Calculated properties

- plutonium tetrachloride (PuCl$_{4}$) (#13): r²SCAN+rVV10 volume magnetization μ$_{0M}$ 0.31 T
- InO$_{19}$Ta$_{7}$ (#188), at a temperature of 300 K: r2SCAN meta-GGA wavenumber below which vibrational modes carry 50% of the heat current 74 1/cm, wavenumber below which vibrational modes carry 90% of the heat current 444 1/cm
- cubic K$_{2}$Pt(111)/hexagonal MoSe$_{2}$(0001) interface: r²SCAN+rVV10 work of separation per unit area 0.315 J/m², shortest interatomic distance across the interface 3.20 Å, interface dipole Δ -1.74 eV
- C2AS (Ca$_{2}$Al$_{2}$SiO$_{7}$) (#4), at a temperature of 300 K: r2SCAN meta-GGA intragranular κ$_{lat}$ along the a axis (grain size 100 nm) 1.4 W/m-K, lattice thermal conductivity along the b axis within a single 100 nm grain 2.0 W/m-K, κ$_{L}$ ∥ c (within one 100 nm grain) 2.0 W/m-K
- D023 Pd$_{3}$Tl: r²SCAN + SOC (remark: The undoped crystal's own electrons and holes change the coefficient by 10 μV/K or more up to 10²¹ per cm³ at 300 K, up to 10²¹ at 600 K and up to 10²¹ at 900 K, and the second set's often at heavier doping and lower temperature too. Those values, of which some even have their sign reversed, hang on the overlap, and on giving electrons and holes the same relaxation time) intrinsic Seebeck coefficient along the a axis at 300 K 2 uV/K, intrinsic Seebeck coefficient along the a axis at 600 K 0 uV/K, intrinsic Seebeck coefficient along the a axis at 900 K -9 uV/K, intrinsic c-axis thermopower at 300 K 15 uV/K, intrinsic c-axis thermopower at 600 K 10 uV/K, intrinsic c-axis thermopower at 900 K -21 uV/K
- La$_{3}$Rh$_{2}$ (#148): r2SCAN meta-GGA net spin moment 0.04 μB/atom
- AuTiZn (#194): HSE06 hybrid DFT (remark: doubtful: it includes the strain energy of another functional's geometry) ΔH$_{f}$ -0.33 eV atom⁻¹
- Ag$_{2}$AuF$_{6}$Ga (#12): r2SCAN meta-GGA electron effective mass at 5° from the normal to the bc plane 0.53 m_e, effective electron mass in the b direction 1.3 m_e, effective mass of electrons at an angle of 5° to the crystallographic c axis 2.1 m_e
- zinc oxide (ZnO): r²SCAN + SOC (remark: The undoped crystal's own electrons and holes change the coefficient by 10 μV/K or more up to 10¹⁸ per cm³ at 900 K, and the second set's often at heavier doping and lower temperature too. Those values hang on the gap, and on giving electrons and holes the same relaxation time. r2SCAN usually makes a gap too narrow. HSE06 gives these bands a gap of 2.52 eV) electrical conductivity per relaxation time σ/τ of the undoped material at 900 K 0.0046 ×10¹⁸ per Ω m s
- BaMg$_{2}$Sb$_{2}$ (#139): r²SCAN+rVV10 shortest Mg–Sb bond length 2.87 Å, shortest Ba–Sb bond length 3.75 Å
- Sr4As3 (Pbam): r²SCAN+rVV10 effective mass of electrons 0.67 m_e
- Hf3SiO8 (I-42m): HSE06 hybrid DFT cell volume per atom 10.6 Å³/atom
- Bi$_{2}$In$_{2}$Sn (#2): r²SCAN+rVV10 cell volume per atom 29.8 Å³/atom
- AsIn$_{4}$N$_{2}$P (#25): WC computed energy band gap 0.00 eV
- ordered Sr$_{0.5}$Ca$_{0.5}$GaN (#99), (100) surface plane, outermost layer half a layer of SrGaN, subsurface CaGaN: r2SCAN meta-GGA surface energy γ 0.80 J/m²
- Co$_{4}$Fe (#166), (0001) surface plane, 12.0 Å slab: optB88-vdW E$_{vac}$ − E$_{F}$ 4.10 eV